Simulation summary

Within GGA-PBEsol, Ba2SeTe (R-3m) is found to have a unit cell volume (hexagonal axes, 12 atoms) of 459.8 Å³.

ScSbS3 (P21/m) was studied in PET-MAD-S 1.6+D3(BJ) (machine-learned potential), where its unit-cell volume (Z = 2) equals 231.2 Å³.

Within SevenNet-0 (machine-learned potential), cubic Ga₃N₄Ti (Pm3̄m) is found to have a volume of the conventional unit cell of 78.40 Å³ and a number of formula units Z of 1.

Within r²SCAN+U, rhombohedral Cr₆Li₆MgNiO₁₄ (R3̄) is found to have a unit cell volume (hexagonal axes, 84 atoms) of 738.4 Å³.

Within PBEsol+U, SrY3Mg4 (P4/mmm) is found to have a volume of the conventional unit cell of 226.7 Å³, a number of atoms in the cell of 8 and a volume per atom of 28.34 Å³.

trigonal AlGaNP (P3m1) was studied in PET-OMAD-S (machine-learned potential), where its cell volume equals 60.02 Å³, its number of formula units Z equals 1 and its volume per atom equals 15.00 Å³.

Within GGA-PBE, monoclinic O₁₂Re₂Sc₅ (C2/m) is found to have a volume of the conventional unit cell (38 atoms) of 442.3 Å³.

Within PET-OMat-S (machine-learned potential), CaAuZn2Ge (I4mm) is found to have a volume of the unit cell of 199.2 Å³, a number of formula units Z of 2 and a volume per atom of 19.92 Å³.

Within r2SCAN meta-GGA, monoclinic Be₂Cd₅O₇ (C2) is found to have a conventional cell volume of 354.2 Å³, a number of formula units Z of 2 and a volume per atom of 12.65 Å³.

rhombohedral BaH₃Sn₃Sr₂Tl₃ (R3) was studied in GGA-PBEsol, where its conventional cell volume (hexagonal axes, 36 atoms) equals 901.7 Å³.

Within DFT-LDA, B-Ta2O5 (C2/c) is found to have a cell volume V of 323.5 Å³ and a number of formula units Z of 4.

Within HSE03, cubic MoReV₂ (F4̄3m) is found to have a conventional cell volume of 223.4 Å³ and a number of atoms in the cell of 16.

rhombohedral CoFe₄GaO₈ (R3m) was studied in r²SCAN+U, where its unit cell volume (hexagonal axes) equals 449.8 Å³ and its number of formula units Z equals 3.

Within WC, trigonal GeS₂ (P3₁21) is found to have a cell volume (9 atoms) of 204.6 Å³ and a volume per atom of 22.73 Å³.

tetragonal InO₄P (I4̄) was studied in SevenNet-0+D3(BJ) (machine-learned potential), where its unit cell volume (12 atoms) equals 207.0 Å³.

Within r2SCAN meta-GGA, monoclinic BaLi₃Na (Cm) is found to have a unit cell volume of 1020 Å³ and a number of atoms in the cell of 30.

tetragonal HfS₂Sb₂Sr (P4mm) was studied in r2SCAN meta-GGA, where its cell volume V equals 146.3 Å³ and its number of formula units Z equals 1.

YAB (Al₃B₄O₁₂Y) was studied in r²SCAN+D3, where its conventional cell volume (hexagonal axes, Z = 3) equals 535.8 Å³ and its volume per atom equals 8.930 Å³.

cubic AsInZn (F4̄3m) was studied in PBE+D3(BJ), where its unit cell volume (Z = 4) equals 282.3 Å³.

rhombohedral SSeSr₂ (R3̄m) was studied in HSE06 hybrid DFT, where its unit-cell volume (hexagonal axes) equals 349.3 Å³, its number of atoms in the cell equals 12 and its volume per atom equals 29.11 Å³.

orthorhombic K₂O (Pnma) was studied in DFT-LDA, where its unit cell volume (Z = 4) equals 217.1 Å³ and its volume per atom equals 18.09 Å³.

Within MACE-MPA-0 (machine-learned potential), tetragonal CaO₆SrTa₂ (P4/mmm) is found to have a unit-cell volume of 131.9 Å³ and a number of formula units Z of 1.

NaCaAlF6·H2O (P21/c) was studied in r2SCAN meta-GGA, where its unit-cell volume equals 488.6 Å³, its number of atoms in the cell equals 48 and its volume per atom equals 10.18 Å³.

Ag3BiSe3 (R3c) was studied in AM05, where its volume of the unit cell (hexagonal axes, 42 atoms) equals 966.1 Å³.

B11 TiAu (P4/nmm) was studied in PET-OMAD-S (machine-learned potential), where its unit-cell volume (Z = 2) equals 65.58 Å³ and its volume per atom equals 16.40 Å³.

Within vdW-DF2, RuO4 (C2/c) is found to have a unit-cell volume of 323.7 Å³ and a number of atoms in the cell of 20.

Within GGA-PBE, hexagonal PSTi₂ (P6₃/mmc) is found to have a unit cell volume of 124.2 Å³ and a number of atoms in the cell of 8.

rhombohedral LiO₈Ru₂Tl (R3̄) was studied in r2SCAN meta-GGA, where its cell volume V (hexagonal axes, Z = 3) equals 533.5 Å³.

monoclinic Mg₂Pd₂Sc (C2/m) was studied in r2SCAN meta-GGA, where its cell volume (10 atoms) equals 175.6 Å³ and its volume per atom equals 17.56 Å³.

Within GGA-PBEsol, monoclinic KRb₂Sc₃Te₆ (Cm) is found to have a volume of the conventional unit cell of 779.0 Å³, a number of formula units Z of 2 and a volume per atom of 32.46 Å³.

orthorhombic BiBrSe (Pnma) was studied in rev-vdW-DF2 (remark: doubtful: it relaxed to a cell whose proportions differ from the given one's by over 8%), where its unit cell volume (12 atoms) equals 371.0 Å³.

trigonal Cl₆KPuSc (P3̄1c) was studied in r²SCAN+rVV10, where its unit-cell volume (Z = 2) equals 535.7 Å³.